formula & space group & case & measured & functional & remark & result \\
\hline
orthorhombic Ga5P4Sb & #44 & in the unit cell of In5P4Sb & - & rev-vdW-DF2 & - & theoretical electronic band gap 0.00 eV \\
tetragonal O4PuRb2 & #139 & - & - & r2SCAN & - & volume per atom 18.5 Å3/atom \\
Ca2RhPuO6 & P21/c & - & - & r2SCAN+U & - & energy above hull (E_hull) 53 meV per atom; crystallographic density D_x 6.86 g/cc \\
tetragonal Ga5PdSc & #123 & - & - & r2SCAN & - & Pd quadrupolar coupling magnitude 4.71 MHz; highest NQR transition frequency for Pd 1.41 MHz \\
amorphous NiSi (atomic ratio Ni:Si = 66:34) & - & - & - & r2SCAN & a learned potential made the glass & ρ (Kubo-Greenwood, 300 K) 150 μΩ-cm \\
Cd2SnO4 & Pbam & - & - & HSE06, corrected for spin-orbit coupling & - & theoretical smallest direct gap 2.11 eV \\
MgZnO2 & R3m & -2% biaxial strain in the (0001) plane & - & WC & - & conduction-band effective mass 0.25 m_e \\
ScCuGa2 & Pnma & - & - & r2SCAN & - & plasma frequency 2.57 eV; Fermi velocity v_F (rms) 3.18 ×10⁵ m/s; figure of merit ρ_0λ 27.4 ×10⁻¹⁶ Ω m²; lowest Drude plasma frequency 2.34 eV; ħω_p (max) 2.87 eV; product of resistivity and electron mean free path along the most favourable axis 21.9 ×10⁻¹⁶ Ω m² \\
CaPd3Ge2 & C2/m & - & - & r2SCAN & - & Fermi-level DOS projected onto Ca 3d orbitals (per eV per Ca atom) 0.30; Fermi-level DOS projected onto Pd 4d orbitals (per eV per Pd atom) 0.28; Fermi-level DOS projected onto Ge 4s orbitals (per eV per Ge atom) 0.046; Fermi-level DOS projected onto Ge 4p orbitals (per eV per Ge atom) 0.53 \\
rhombohedral Cd4Te5Zn & #160 & - & Cd0.8Zn0.2Te (alloy, F-43m): optical gap 1.57 eV (300 K, transmission cut-on energy, optical transmission) & HSE06+D3 & - & theoretical electronic band gap 1.68 eV \\
C8H5CuN2O2 & P21/c & - & - & r2SCAN+rVV10 & - & effective mass of electrons in the layer plane 1.3 m_e; density-of-states mass of conduction electrons 2.1 m_e; effective density of states in the conduction band at 300 K 7.7e+19 per cm³; energy difference between the first and second conduction bands 0.00 eV; hole effective mass m_h* 21 m_e; in-plane m_h* 14 m_e \\
trigonal O6PbSnTe & #163 & - & - & r2SCAN & - & energy above hull (E_hull) 0.0 meV per atom; cohesive energy per atom 4.25 eV/atom; crystallographic density D_x 6.86 g/cc; heat of formation with spin-orbit effects included -1.381 eV/atom \\